BN [Fmm2]
functional: rev-vdW-DF2
cell volume (8 atoms): 71.84 Å³

TiRbO2 [R-3m]
functional: r²SCAN
cell volume (hexagonal axes, Z = 3): 165.0 Å³

ordered Ga0.5Al0.5Te [P-6m2]
functional: HSE06+D3
cell volume (8 atoms): 250.3 Å³

ordered SrCuSb0.5P0.5 [P-6m2]
functional: r²SCAN
cell volume: 141.0 Å³
number of atoms in the cell: 6
volume per atom: 23.50 Å³

Ba2Zn3GaSn4 [P-4m2]
functional: r²SCAN+SOC
cell volume (10 atoms): 259.4 Å³

ordered In0.5Al0.25Ga0.25Te [Cm]
functional: PET-OMAD-S (machine-learned potential)
cell volume: 467.3 Å³
number of atoms in the cell: 16

TiW2Ga [P4/mmm]
functional: r²SCAN-L
cell volume: 62.60 Å³
number of atoms in the cell: 4
volume per atom: 15.65 Å³

ZnMgGe [F-43m]
functional: r²SCAN
cell volume: 222.1 Å³
number of formula units Z: 4